Simulation summary

Compound  Space group  Method  Result
PdAg2Bi  F-43m  r²SCAN  energy above the convex hull 118 meV/atom; cohesive energy 3.06 eV per atom; DOS(EF) 0.26 per eV per atom; γ_band 2.44 mJ/(mol K²); ρ_calc 11.43 g/cm^3; ΔEf with SOC 0.013 eV per atom
Pt3Cu2Zn4  C2/m  r²SCAN  energy above the convex hull 61 meV/atom; cohesive energy 3.81 eV per atom; DOS(EF) 0.29 per eV per atom; γ_band 6.12 mJ/(mol K²); ρ_calc 13.11 g/cm^3; ΔEf with SOC -0.381 eV per atom
K3CeTh2Se6  C2/m  r2SCAN+rVV10  energy above the convex hull 45 meV/atom; cohesive energy 4.86 eV per atom; DOS(EF) 0.73 per eV per atom; γ_band 20.8 mJ/(mol K²); ρ_calc 5.49 g/cm^3; ΔEf with SOC -1.852 eV per atom
Ti2CrPtN  P4/mmm  r²SCAN  energy above the convex hull 61 meV/atom; cohesive energy 5.78 eV per atom; DOS(EF) 0.52 per eV per atom; γ_band 6.10 mJ/(mol K²); ρ_calc 9.05 g/cm^3; ΔEf with SOC -1.118 eV per atom
BaSr3Zn4  P4/mmm  r²SCAN  energy above the convex hull 43 meV/atom; cohesive energy 1.82 eV per atom; DOS(EF) 0.64 per eV per atom; γ_band 12.00 mJ/(mol K²); ρ_calc 4.51 g/cm^3
Y3MgAg2  P4/mmm  r²SCAN  energy above the convex hull 9 meV/atom; cohesive energy 3.55 eV per atom; DOS(EF) 0.77 per eV per atom; γ_band 10.92 mJ/(mol K²); ρ_calc 5.58 g/cm^3
Nb4CuGaC2  P-6m2  r²SCAN  energy above the convex hull 107 meV/atom; cohesive energy 6.40 eV per atom; DOS(EF) 0.42 per eV per atom; γ_band 7.92 mJ/(mol K²); ρ_calc 7.74 g/cm^3
ScZrCo2  Fm-3m  r²SCAN  energy above the convex hull 0.0 meV/atom; cohesive energy 5.14 eV per atom; DOS(EF) 0.41 per eV per atom; γ_band 3.84 mJ/(mol K²); ρ_calc 6.60 g/cm^3
NiPdCu3  P-1  r²SCAN  energy above the convex hull 66 meV/atom; cohesive energy 4.10 eV per atom; DOS(EF) 0.48 per eV per atom; γ_band 5.70 mJ/(mol K²); ρ_calc 9.86 g/cm^3
Ni3TiTe4  P-43m  r²SCAN  energy above the convex hull 93 meV/atom; cohesive energy 3.81 eV per atom; DOS(EF) 0.79 per eV per atom; γ_band 14.96 mJ/(mol K²); ρ_calc 6.52 g/cm^3; ΔEf with SOC -0.338 eV per atom
Ba4Pt2Cl  R-3m  r2SCAN+rVV10  energy above the convex hull 0.0 meV/atom; cohesive energy 4.42 eV per atom; DOS(EF) 0.44 per eV per atom; γ_band 7.28 mJ/(mol K²); ρ_calc 6.10 g/cm^3; ΔEf with SOC -1.165 eV per atom
HfZrGeC  P-6m2  r²SCAN  energy above the convex hull 84 meV/atom; cohesive energy 6.78 eV per atom; DOS(EF) 0.35 per eV per atom; γ_band 3.28 mJ/(mol K²); ρ_calc 9.08 g/cm^3; ΔEf with SOC -0.896 eV per atom
HfTi2NiPd3As4  Pm  r²SCAN  energy above the convex hull 38 meV/atom; cohesive energy 4.77 eV per atom; DOS(EF) 0.13 per eV per atom; γ_band 3.4 mJ/(mol K²); ρ_calc 8.67 g/cm^3; ΔEf with SOC -0.757 eV per atom
Pa2AmO6  P-3m1  r²SCAN  energy above the convex hull 6 meV/atom; cohesive energy 7.38 eV per atom; DOS(EF) 0.50 per eV per atom; γ_band 10.53 mJ/(mol K²); ρ_calc 10.83 g/cm^3; ΔEf with SOC -3.841 eV per atom
Y5MgAg4  P4/mmm  r²SCAN  energy above the convex hull 6 meV/atom; cohesive energy 3.65 eV per atom; DOS(EF) 0.69 per eV per atom; γ_band 16.3 mJ/(mol K²); ρ_calc 6.08 g/cm^3
Pr4Mg5Ge6  Cmc21  r²SCAN  energy above the convex hull 0.0 meV/atom; DOS(EF) 0.09 per eV per atom; γ_band 3.1 mJ/(mol K²); ρ_calc 5.18 g/cm^3